compound; symmetry; theory; remark; result
tetragonal AuCsS2; P4/mbm, #127; r²SCAN; -; net magnetic moment 0.00 μB per formula unit
monoclinic BaSeO3; Cc, #9; r²SCAN; -; net magnetic moment 0.00 μB/formula unit
rhombohedral WCaBa2O6; R-3, #148; r²SCAN; -; magnetic moment per formula unit 0.00 μB
monoclinic TiScLa2O6; Pm, #6; WC; another spin order may be lower; total magnetic moment 0.99 μB per formula unit